DFT results

| compound | symmetry | functional | result |
|---|---|---|---|
| C10H24Cl3CuN | P-1 | r²SCAN+rVV10 | unit-cell volume (Z = 2) 706.7 Å³ |
| BaAg2Zn3 intermetallic | P6/mmm | DFT (r2SCAN) | volume of the conventional unit cell 126.4 Å³; number of formula units Z 1; volume per atom 21.06 Å³ |
| zinc-blende ZnSe | F-43m | DFT-PBE | conventional cell volume 188.4 Å³; number of formula units Z 4 |
| Sn2SeTe | R-3m | DFT-PBEsol | unit cell volume (hexagonal axes, 12 atoms) 341.2 Å³ |